DFT results

Task: estimate the DFT-r2SCAN result for Ag₃Sc₃SnSe₈ (R-3m).
Answer: Ag 4d PDOS at E_F (states/eV/Ag atom) 0.020, Sc 3d PDOS at E_F (states/eV/Sc atom) 0.012, Sn 5s PDOS at E_F (states/eV/Sn atom) 0.023, Sn 5p PDOS at E_F (states/eV/Sn atom) 0.001 and Se 4p PDOS at E_F (states/eV/Se atom) 0.038

Task: estimate the DFT-r2SCAN result for Sc₄C₂O (R-3m).
Answer: Sc 3d PDOS at E_F (states/eV/Sc atom) 0.43, C 2p PDOS at E_F (states/eV/C atom) 0.049 and O 2p PDOS at E_F (states/eV/O atom) 0.015

Q: What does DFT-r2SCAN give for Ag₃Au₅ (Cmmm)?
A: The Ag 4d PDOS at E_F (states/eV/Ag atom) is 0.038 and the Au 5d PDOS at E_F (states/eV/Au atom) is 0.080.

Q: What does DFT-r2SCAN give for Tl₃Pb₄ (I4/mmm)?
A: The Tl 6s PDOS at E_F (states/eV/Tl atom) is 0.077, the Tl 6p PDOS at E_F (states/eV/Tl atom) is 0.33, the Pb 6s PDOS at E_F (states/eV/Pb atom) is 0.058 and the Pb 6p PDOS at E_F (states/eV/Pb atom) is 0.38.

Q: What does DFT-r2SCAN give for Sr6Rh2Pt (P-31m)?
A: The Sr 4d PDOS at E_F (states/eV/Sr atom) is 0.40, the Rh 4d PDOS at E_F (states/eV/Rh atom) is 0.16 and the Pt 5d PDOS at E_F (states/eV/Pt atom) is 0.045.

Task: estimate the DFT-r2SCAN result for Ca3Pd2Ga7 (R-3m).
Answer: Ca 3d PDOS at E_F (states/eV/Ca atom) 0.42, Pd 4d PDOS at E_F (states/eV/Pd atom) 0.23, Ga 4s PDOS at E_F (states/eV/Ga atom) 0.076 and Ga 4p PDOS at E_F (states/eV/Ga atom) 0.41

Task: estimate the DFT-r2SCAN result for Ba₄AuIn₃ (P4/mmm).
Answer: Ba 5d PDOS at E_F (states/eV/Ba atom) 0.58, Au 5d PDOS at E_F (states/eV/Au atom) 0.033, In 5s PDOS at E_F (states/eV/In atom) 0.044 and In 5p PDOS at E_F (states/eV/In atom) 0.63

Q: What does DFT-r2SCAN give for FePt₄Ag (P4/mmm)?
A: The Fe 3d PDOS at E_F (states/eV/Fe atom) is 0.75, the Pt 5d PDOS at E_F (states/eV/Pt atom) is 0.51 and the Ag 4d PDOS at E_F (states/eV/Ag atom) is 0.099.